First-principles data

r2SCAN run on As2Ge2NbTi (P4mm, tetragonal) finished: electrons per atom (filled shells, Ti 3d) = 3.0, band centre from the Fermi level (filled shells, Ti 3d) = -1.95 eV, electrons per atom (filled shells, Nb 4d) = 4.3, band centre from the Fermi level (filled shells, Nb 4d) = -2.78 eV, electrons per atom (filled shells, Ge 4s) = 1.3, band centre from the Fermi level (filled shells, Ge 4s) = -9.20 eV
r2SCAN+rVV10 run on Se3Zr2 (R-3, rhombohedral) finished: spin polarisation of the current, negative for the minority spin = 0.00 %, root-mean-square Fermi velocity = 4.27 10⁵ m/s, lowest plasma frequency of any direction = 1.21 eV, resistivity times mean free path = 27.8 10⁻¹⁶ Ω m², resistivity times mean free path, along the best axis = 20.0 10⁻¹⁶ Ω m², resistivity times mean free path, along the worst axis = 126.2 10⁻¹⁶ Ω m²
r2SCAN run on Ca2Pt4Sn3Zn (P-4m2, tetragonal) finished: absorption of a small sphere in water (400 to 700 nm) = 28 μm²/μm³, absorption of a small sphere in water (700 to 1350 nm) = 5.4 μm²/μm³
r2SCAN run on Sn3GeO8 (Cmmm), (010) surface finished: surface energy = 1.26 J/m2
r2SCAN+rVV10 shifted to the HSE06 gap run on K3Na2P3Sn (Cmce, orthorhombic) finished: refractive index at long wavelengths = 2.48, electronic permittivity = 6.15, refractive index at 589 nm = 2.95, birefringence at long wavelengths = 0.090, birefringence at 589 nm = 0.114, onset of direct absorption at 1 per μm = 1.95 eV
r2SCAN run on As2NiRhSr (P4/nmm, tetragonal) finished: bulk modulus = 111 GPa
r2SCAN run on NiTe2Ti6 (P-62m, hexagonal) finished: nearest neighbours (Ti–Ni) = 2.44 Å, nearest neighbours (Ti–Te) = 2.80 Å
r2SCAN run on Ag6ZnF8 (R-3) finished: energy of formation = -1.43 eV/atom